DFT results

DFT-r2SCAN gives the Hf-vacancy pair (Hf_{In}–V_{In}) in cubic In2O3 (remark: the host may rearrange around Hf_In–v_In(+1)) a metastable (+/0) charge transition level above the VBM of 1.06 eV.
PBE0 gives the Li-S pair (Li_{Ga}–S_{O}) in monoclinic Ga2O3 a metastable (0/-) charge transition level above the VBM of 2.93 eV and a metastable (-/2-) charge transition level above the VBM of 2.92 eV.
DFT-HSE06 gives the C-C pair (C_{O}–C_{O}) in low quartz (O2Si) a metastable (+/0) charge transition level above the VBM of 2.00 eV and a metastable (+/0) charge transition level below the CBM of 5.79 eV.
PBE0 gives H in an interstitial position in α-Al2O3 in R-3c, #167 a metastable (+/0) charge transition level above the VBM of 6.45 eV and a metastable (0/-) charge transition level above the VBM of 5.30 eV.
DFT-r2SCAN gives the Ga-H pair (Ga_{Al}–H_{i}) in AlN a metastable (+/0) charge transition level above the VBM of 3.36 eV and a metastable (0/-) charge transition level above the VBM of 1.85 eV.
PBE0 gives N on O's site in ZrSiO4 in I41/amd a metastable (3+/2+) charge transition level above the VBM of 1.13 eV.
DFT-r2SCAN gives the F-vacancy pair (F_{O}–V_{Y}) in cubic O3Y2 (remark: the host may rearrange around F_O–v_Y(+1)) a metastable (+/0) charge transition level above the VBM of 1.01 eV.
DFT-HSE06 predicts that the S-H pair (S_{C}–H_{i}) in 4H-CSi (remark: S_C–H_i(+3) is lower with its parts further apart) has a metastable (3+/2+) charge transition level above the VBM of 1.28 eV and a metastable (3+/2+) charge transition level below the CBM of 1.86 eV.
DFT-HSE06 predicts that the Mg-vacancy pair (Mg_{In}–V_{In}) in InP (remark: Mg_In–v_In can rearrange into a lower defect) has a metastable (-/2-) charge transition level above the VBM of 0.92 eV, a metastable (-/2-) charge transition level below the CBM of 0.43 eV, a metastable (2-/3-) charge transition level above the VBM of 0.90 eV and a metastable (2-/3-) charge transition level below the CBM of 0.45 eV.
DFT-r2SCAN gives the B-Be pair (B_{Ga}–Be_{i}) in GaN a metastable (2+/+) charge transition level above the VBM of 2.45 eV and a metastable (+/0) charge transition level above the VBM of 2.10 eV.